Computed values

tetragonal Cd₃S₂Se (I4̄m2); DFT-PBEsol; volume of the unit cell: 310.9 Å³; number of formula units Z: 2
rhombohedral Ge₇Si₅C₂ (R3m); optPBE-vdW; volume of the unit cell (hexagonal axes): 813.9 Å³; number of formula units Z: 3